{"formula": "triclinic C₂₂H₄₀N₁₄S₄", "sg": "P1̄, triclinic", "xc": "r2SCAN+rVV10", "effective mass of holes at 9° to the a-axis [m_e]": 5.0, "effective mass of holes at an angle of 20° to [011̄] [m_e]": 11, "hole effective mass at 24° from the b axis [m_e]": 44}
{"formula": "1T-PtS₂", "experimental value": "band gap 0.95 eV (layer-type structure)", "xc": "QSGW", "calculated bandgap [eV]": 1.21}
{"formula": "rhombohedral ScGaZnO₄", "sg": "R3m, rhombohedral", "case": "-0.75% isotropic strain within the (0001) plane", "xc": "SevenNet-0+D3(BJ) (machine-learned potential)", "volume [Å³ per atom]": 11.4}
{"formula": "Y3FeSn3", "sg": "C2/m", "xc": "r2SCAN meta-GGA", "N(E_F) including spin-orbit coupling [per eV per atom]": 0.45}
{"formula": "cubic TiW", "sg": "Fd3̄m, cubic", "case": "lattice fixed to that of VW", "xc": "PET-OMAD-S (machine-learned potential)", "frequency of the lowest Γ-point optical mode (negative values denote imaginary frequencies) [1/cm]": 171.0}
{"formula": "orthorhombic AgPtPS₂", "sg": "Cmc2₁, orthorhombic", "xc": "rev-vdW-DF2", "ΔH_f [eV atom⁻¹]": -0.38}
{"formula": "orthorhombic Ca₃LaIn₂", "sg": "Pmc2₁, orthorhombic", "xc": "r2SCAN meta-GGA", "per-atom electron population of the occupied In(5p) states": 3.2, "indium 5p band centre (filled states only, Fermi level at zero) [eV]": -1.05}
{"formula": "orthorhombic Cs₂Ag₂PaTe₄", "sg": "C222, orthorhombic", "xc": "r2SCAN+rVV10", "magnitude of the Pa spin magnetic moment with spin-orbit coupling [μ_B]": 0.80}
{"formula": "C11H12AgBrN2", "sg": "P-1", "xc": "r2SCAN+rVV10", "bulk/shear modulus ratio": 2.19, "longitudinal sound velocity [km s⁻¹]": 3.18, "sound velocity v_T (shear mode) [km s⁻¹]": 1.70, "v_m [km s⁻¹]": 1.89, "Debye temperature (Θ_D) [K]": 261, "minimum lattice thermal conductivity κ_min [W m-1 K-1]": 0.79}
{"formula": "ZnO", "case": "complex formed by a N substitutional on O and an Al substitutional on Zn", "xc": "HSE06 hybrid DFT", "ε(+1/0) − E_v [eV]": 0.61, "E_c − ε(+1/0) [eV]": 1.92}
{"formula": "monoclinic C₁₅H₁₀O₃", "sg": "Cc, monoclinic", "xc": "r2SCAN+rVV10 shifted to the HSE06 gap", "n at 589 nm along the indicatrix axis 46° from the crystallographic c axis": 1.65, "n (E ∥ b, λ = 589 nm)": 2.24, "index of refraction at 40° to the a-axis for a wavelength of 589 nm": 2.24}
{"formula": "tetragonal ScAu₂Zn", "sg": "P4/mmm, tetragonal", "xc": "r2SCAN meta-GGA", "nearest-neighbour bond length d(Au–Zn) [Å]": 2.77, "nearest-neighbour bond length d(Sc–Au) [Å]": 2.90}